Calculated properties

| Compound | Symmetry | Method | Cp at 300 K (PBEsol) [J/(mol K)] |
|---|---|---|---|
| Th3P4-type La3Te4 | - | PBEsol, quasi-harmonic to first order, at constant pressure, with the electrons' part, if any | 179.2 |
| monoclinic Th2OsGe2 | #12 | PBEsol, quasi-harmonic to first order, at constant pressure | 124.5 |